Simulation summary

BaTi₃Ga₅ [P6₃/mmc, #194] by r²SCAN → volume of the conventional unit cell (18 atoms) 375.7 Å³
Cs8Mg4Sb3AsI4 [P1] by DFT-LDA → unit-cell volume 850.5 Å³, number of formula units Z 1, volume per atom 42.52 Å³
ScIn₃Se₆ [R3, #146] by r²SCAN+rVV10 → volume of the conventional unit cell (hexagonal axes) 756.0 Å³, number of atoms in the cell 30
ZrCoNi₆ [P4/mmm, #123] by r²SCAN+rVV10 → cell volume V (Z = 1) 93.29 Å³
MgCaZnO₃ [P3m1, #156] by GGA-PBEsol → unit-cell volume (6 atoms) 81.39 Å³
Ni3Fe [P-6m2] by MACE-MPA-0 (machine-learned potential) → conventional cell volume (4 atoms) 44.66 Å³
GeSbTe₃ [R3m, #160] by vdW-DF3-opt1 → unit cell volume (hexagonal axes) 443.0 Å³, number of formula units Z 3, volume per atom 29.54 Å³
MgSe2 [I4/mmm] by PBE+D3(BJ) → volume of the conventional unit cell (6 atoms) 125.3 Å³
thortveitite-type In2Ge2O7 [C2/m] by r²SCAN → unit-cell volume 285.4 Å³, number of atoms in the cell 22, volume per atom 12.97 Å³
Ni₄MnGe₃ [Im3̄m, #229] by r²SCAN+rVV10 (remark: not the ground state) → unit-cell volume (Z = 2) 193.4 Å³
Nb₂GeAs₃ [P4̄m2, #115] by PET-MAD-S 1.6 (machine-learned potential) → volume of the conventional unit cell (Z = 1) 104.3 Å³
Ac₄SiGeI₄ [P2/m, #10] by rev-vdW-DF2 → volume of the unit cell 406.8 Å³, number of atoms in the cell 10
Rb₃K₂NpS₆ [C2/m, #12] by r²SCAN+rVV10 → unit cell volume 723.1 Å³, number of atoms in the cell 24
CuP [Cmcm, #63] by r²SCAN → volume of the unit cell 117.6 Å³, number of atoms in the cell 8
SrPdAgAsSb [P4/nmm, #129] by GGA-PBEsol → cell volume (Z = 2) 223.7 Å³
(SF6)(F2) [Cmcm] by r²SCAN+rVV10 → unit cell volume (Z = 4) 464.0 Å³